Task: estimate the DFT (r2SCAN) result for Zr3Cd2B4 (space group R-3m).
Answer: total magnetic moment 0.00 μB/formula unit

Task: estimate the DFT (r2SCAN) result for Ag3Mn2 (space group P4/m).
Answer: total magnetic moment 0.00 μB/formula unit